compound & space group & functional & remark & result \\
\hline
In3Rh2 & P-3m1, #164 & rMS-RPBEl & - & cell volume V 96.29 Å³; number of formula units Z 1; volume per atom 19.26 Å³ \\
Rb2Na3Br5 & C2/m & PET-OMat-S (machine-learned potential) & - & unit cell volume 683.1 Å³; number of formula units Z 2; volume per atom 34.16 Å³ \\
AgPaSe3 & C2/m, #12 & r2SCAN+rVV10 & - & unit cell volume (Z = 4) 535.4 Å³; volume per atom 26.77 Å³ \\
Al2CoNi2 & Imm2, #44 & EAM (force field) & doubtful: it relaxed to a cell whose proportions differ from the given one's by over 8% & volume of the conventional unit cell 131.8 Å³; number of atoms in the cell 10 \\
ordered Mg1.5Zn0.5GeO4 & P-3m1, #164 & DFT-PBEsol & - & unit cell volume 154.1 Å³; number of atoms in the cell 14; volume per atom 11.01 Å³ \\
CsNdO2 & P63/mmc, #194 & DFT-r2SCAN & - & cell volume 162.1 Å³; number of formula units Z 2 \\
Cu3Ga & Fm-3m, #225 & PET-MAD-S 1.6 (machine-learned potential) & - & unit-cell volume 194.1 Å³; number of atoms in the cell 16; volume per atom 12.13 Å³ \\
AlGe3Ni2 & C2221, #20 & DFT-r2SCAN & - & conventional cell volume (24 atoms) 343.7 Å³; volume per atom 14.32 Å³ \\
Ga5S4Se & Immm, #71 & DFT-HSE06 & - & volume of the unit cell 367.6 Å³; number of formula units Z 2 \\
Cr4Mn2Se7Te & R3m, #160 & DFT-r2SCAN & - & cell volume (hexagonal axes) 935.3 Å³; number of formula units Z 3 \\
B2InN4Y & Cm, #8 & r2SCAN+rVV10 & - & conventional cell volume (Z = 2) 193.7 Å³ \\
AsRhS & P213, #198 & DFT-PBEsol & - & conventional cell volume 191.1 Å³; number of formula units Z 4 \\
AlCr2O6Sc & R3, #146 & DFT-PBEsol & - & unit cell volume (hexagonal axes) 293.3 Å³; number of formula units Z 3 \\
zinc-blende InSb & F-43m & vdW-DF-cx & - & unit-cell volume (8 atoms) 279.0 Å³ \\
Ni2ReTa2 & I4/mmm, #139 & DFT-PBE & - & volume of the conventional unit cell (10 atoms) 145.3 Å³; volume per atom 14.53 Å³ \\
Mo2RuW & Fm-3m, #225 & DFT-r2SCAN & - & volume of the conventional unit cell (Z = 4) 244.4 Å³; volume per atom 15.27 Å³ \\
In2N5Sc2Y & R3m, #160 & DFT-r2SCAN & - & conventional cell volume (hexagonal axes) 375.4 Å³; number of formula units Z 3 \\
BaN2Np & P63/mmc, #194 & DFT-r2SCAN & - & unit cell volume 142.2 Å³; number of atoms in the cell 8 \\
La2GaFeO6 & R-3 & DFT-r2SCAN & not the ground state & unit cell volume (hexagonal axes) 359.8 Å³; number of formula units Z 3 \\
Sn5SSe3Te & R3m & DFT-PBEsol & - & unit cell volume (hexagonal axes) 799.9 Å³; number of formula units Z 3 \\
AsLaPRu2 & P4/nmm, #129 & DFT-r2SCAN & - & cell volume V (10 atoms) 184.5 Å³ \\
Ge7P12Sr & R-3, #148 & DFT-r2SCAN & - & volume of the unit cell (hexagonal axes) 1289 Å³; number of formula units Z 3; volume per atom 21.48 Å³ \\
AuSbTe & C2/c, #15 & DFT-r2SCAN & - & unit cell volume 681.5 Å³; number of atoms in the cell 24 \\
As2Cd & I4122, #98 & DFT-PBEsol & - & cell volume (Z = 4) 296.0 Å³ \\